{"compound": "gadolinium rhenium boride (Gd₂Re₃B₆)", "space_group": "C2/c", "method": "r²SCAN", "partial DOS of Gd 5d states at E_F per eV and Gd atom": 0.31, "partial DOS of Gd 4f states at E_F per eV and Gd atom": 0.054, "partial DOS of Re 5d states at E_F per eV and Re atom": 0.79, "partial DOS of B 2p states at E_F per eV and B atom": 0.12}
{"compound": "TaCo₄Be₃ intermetallic", "space_group": "P4/mmm", "method": "r²SCAN", "compression modulus [GPa]": 222}